A free-standing 2D crystal of Sn2SSe3 (space group Cm, no. 8) (layer number N = 1) was studied in LDA (remark: doubtful), where its surface electron affinity χ equals 5.48 eV. ZnTiN2(110) surface (space group I-42d, no. 122) (outermost layer ZnTiN2, subsurface ZnTiN2, from the bulk band edges) was studied in r²SCAN, where its surface electron affinity χ equals 2.74 eV. Sr2InOsO6(001) surface (space group P2_1/c, no. 14) (outermost layer 2 O, subsurface InOs, from the bulk band edges) was studied in r²SCAN, where its surface electron affinity χ equals 3.43 eV. LaInO3(010) surface (space group P2_1/m, no. 11) (8.2 Å thick layer) was studied in r2SCAN+SOC, where its surface electron affinity χ equals 2.41 eV. Within HSE06, Ba2CaF6(001) surface (space group Immm, no. 71) (outermost layer half a plane of CaF2, subsurface 2 F, from the bulk band edges) is found to have a surface electron affinity χ of -0.15 eV. Ca2Al2SiO7(100) surface (space group P2_1, no. 4) (outermost layer half a plane of Ca, subsurface Ca, from the bulk band edges) was studied in HSE06, where its surface electron affinity χ equals -1.66 eV. Within r²SCAN, the (111) surface of ZnSeO4·H2O (space group C2/c) (ending in H over H, O, O and O, from the bulk band edges) is found to have a surface electron affinity χ of 4.25 eV. ZnAlPS(11-20) surface (space group R3m, no. 160) (outermost layer ZnAlPS, subsurface ZnAlPS, from the bulk band edges) was studied in r²SCAN, where its surface electron affinity χ equals 3.46 eV. Within HSE06, SrCu2GeS4(01-12) surface (space group P3_221, no. 154) (outermost layer S, subsurface CuS, from the bulk band edges) is found to have a surface electron affinity χ of 3.39 eV. BaGa2O3S(110) surface (space group Imm2, no. 44) (outermost layer O, subsurface O and BaGa2, from the bulk band edges) was studied in HSE06, where its surface electron affinity χ equals 2.83 eV. Within HSE06, the (20-1) surface of Ti3V2O9 (space group C2/c) (ending in O over TiO, O and V2O, from the bulk band edges) is found to have a surface electron affinity χ of 4.45 eV. A free-standing 2D crystal of LaH2Cl (space group R-3m, no. 166) (number of layers: 2) was studied in PBEsol+D3, where its surface electron affinity χ equals 3.82 eV. ScAlN2(110) surface (space group Pmc2_1, no. 26) (outermost layer ScAlN2, subsurface ScAlN2, from the bulk band edges) was studied in HSE06, where its surface electron affinity χ equals 0.85 eV. Within HSE06, the (11-20) surface of Ni2ScSbO6 (space group R3) (ending in O over 2 O, from the bulk band edges) is found to have a surface electron affinity χ of 3.75 eV. Within PBEsol, MgGa2GeO6(010) surface (space group C2/c, no. 15) (10.4 Å thick layer) is found to have a surface electron affinity χ of 5.63 eV. C20H28N4NiO14(1-10) surface (space group P-1, no. 2) (outermost layer H, subsurface H2N (out of CH4ON), 2 C (out of C4H), C2H (out of C4H), CH2O (out of CH4ON), HO and N, from the bulk band edges) was studied in HSE06, where its surface electron affinity χ equals 1.65 eV.